Computed values

compound, symmetry, theory, result
TiNb3Ga2, No. 65, GGA-PBEsol, cell volume 194.9 Å³; number of atoms in the cell 12
MnMoF6, No. 148, r2SCAN+rVV10, cell volume (hexagonal axes) 311.9 Å³; number of atoms in the cell 24; volume per atom 13.00 Å³
Co3Au3Al2, No. 69, EAM (force field), cell volume (32 atoms) 470.1 Å³; volume per atom 14.69 Å³
Cr3TiV2O12, No. 8, r2SCAN+U, cell volume 357.5 Å³; number of atoms in the cell 36
lanthanum sesquisulfide (La2S3), No. 12, optB88-vdW, cell volume 629.0 Å³; number of atoms in the cell 20; volume per atom 31.45 Å³
V4O3F2, P-3m1, r2SCAN+U+rVV10, cell volume (Z = 1) 95.94 Å³
ordered MgSe0.5Te0.5, No. 166, WC, cell volume (hexagonal axes) 281.9 Å³; number of atoms in the cell 12
Pd5PtAg2, No. 71, GGA-PBEsol, cell volume (Z = 2) 240.3 Å³
CsCu3Te2, No. 164, r²SCAN, cell volume (6 atoms) 205.5 Å³
ordered Sn0.5Ge2.5N4, No. 6, PET-MAD-S 1.6 (machine-learned potential), cell volume (14 atoms) 182.1 Å³
ZrTaAg8, Cmmm, r²SCAN, cell volume (Z = 2) 355.0 Å³
inverse spinel magnesium orthostannate, No. 74, r2SCAN+rVV10, cell volume (28 atoms) 319.8 Å³; volume per atom 11.42 Å³
Ag2ZnSnS4, I-4, HISS, cell volume 367.6 Å³; number of atoms in the cell 16
Ca3CdO4, Pmmm, MACE-MPA-0 (machine-learned potential), cell volume (8 atoms) 111.6 Å³
Ho2O2Te, P-3m1, GGA-PBEsol, cell volume (Z = 1) 92.73 Å³
ordered Cd0.2Zn0.8O, No. 139, MACE-MPA-0 (machine-learned potential), cell volume 219.4 Å³; number of atoms in the cell 20
RhAs, Pnma, r²SCAN, cell volume 124.9 Å³; number of atoms in the cell 8; volume per atom 15.61 Å³
w-BN, P63mc, non-SCC DFTB+LJ (tight binding), cell volume (4 atoms) 26.56 Å³
Zn2TiO4, Pnma, HSE, cell volume 387.5 Å³; number of atoms in the cell 28
Sn2SSe, Pmn21, LDA, cell volume 194.7 Å³; number of formula units Z 2; volume per atom 24.34 Å³
V2AuC, No. 160, HISS, cell volume (hexagonal axes) 146.3 Å³; number of atoms in the cell 12
CdZn2S2Se, No. 186, Stillinger-Weber (force field), cell volume 268.4 Å³; number of formula units Z 2; volume per atom 22.36 Å³
HgTe, F-43m, PET-OMAD-S (machine-learned potential), cell volume 277.3 Å³; number of formula units Z 4; volume per atom 34.66 Å³
thiourea (CH4N2S), No. 62, r2SCAN+D3(BJ), cell volume (Z = 4) 334.3 Å³
zinc-blende AlP, F-43m, PBE+D3(BJ), cell volume (8 atoms) 164.0 Å³
Ta5C3, C2/m, r²SCAN, cell volume (Z = 16) 1684 Å³
Pb2STe, No. 12, PET-OMAD-S (machine-learned potential), cell volume 707.9 Å³; number of formula units Z 6; volume per atom 29.50 Å³
K2MgMnF6, No. 12, PET-OMat-S (machine-learned potential), cell volume 289.7 Å³; number of atoms in the cell 20; volume per atom 14.49 Å³
PdPt2Bi2, No. 166, r²SCAN, cell volume (hexagonal axes) 320.6 Å³; number of atoms in the cell 15; volume per atom 21.37 Å³
K2PtTe2, No. 71, PET-OMAD-S (machine-learned potential), cell volume (Z = 2) 318.2 Å³; volume per atom 31.82 Å³
In2GaBP4, I-42m, MS1, cell volume 325.8 Å³; number of atoms in the cell 16
MgMnSn, No. 129, HSE, cell volume (6 atoms) 132.5 Å³